According to r²SCAN+U, rhombohedral tungsten(III) chloride (No. 148) has a net magnetic moment of 0.00 μB per formula unit.
At the r²SCAN level, tetragonal Hf-Ti-Mn-In compound HfTiMnIn (No. 99) shows a magnetic moment per formula unit of 0.87 μB.
According to r²SCAN+rVV10, monoclinic sodium bismuth sulfide (No. 15) has a net moment of 0.00 μB/formula unit.
According to r²SCAN+U, tetragonal cadmium nickel fluoride (Cd$_{2}$NiF$_{6}$) (No. 136) has a net magnetic moment of 0.00 μB per formula unit.
At the LDA level, orthorhombic Ta-Co-Al compound TaCoAl$_{2}$ (No. 69) shows a net moment per formula unit of 0.00 μB.
At the r²SCAN level, monoclinic dibarium trisilicate (No. 14) shows a net moment per formula unit of 0.00 μB.
According to r²SCAN+rVV10, monoclinic AgInTeSe (No. 9) has a magnetic moment per formula unit of 0.00 μB.
According to r²SCAN, BaSrMn2O6 (P-6m2) (remark: not the ground state) has a net moment per formula unit of 6.0 μB.
According to r²SCAN, tetragonal YMnSiN (No. 129) has a net magnetic moment per f.u. of 0.00 μB.
At the r²SCAN level, K2Li2Mg3H10 (I4/mmm) shows a total spin moment of 0.00 μB/formula unit.
According to r²SCAN, monoclinic Hf-Cr-Co compound Hf$_{2}$Cr$_{3}$Co (No. 12) has a magnetic moment of 2.63 μB/formula unit.
According to r²SCAN+rVV10, hexagonal vanadium tungsten selenide (VWSe$_{4}$) (No. 187) has a magnetic moment of 0.99 μB per formula unit.
At the r²SCAN level, tetragonal Pt-Sn-Bi compound Pt$_{6}$SnBi (No. 139) shows a magnetic moment per formula unit of 0.00 μB.
According to r²SCAN, tetragonal lead gallium sulfide (Pb$_{2}$Ga$_{2}$S$_{5}$) (No. 119) has a magnetic moment of 0.00 μB per formula unit.
At the GGA-PBEsol level, monoclinic chromium aluminum arsenide (Cr$_{2}$AlAs) (No. 4) (remark: another spin order may be lower) shows a magnetic moment per formula unit of 0.92 μB.
At the HSE06 level, monoclinic silver chromium tin sulfide (Ag$_{2}$Cr$_{2}$SnS$_{6}$) (No. 15) (remark: another spin order may be lower) shows a total moment μ$_{tot}$ of 6.00 μB per formula unit.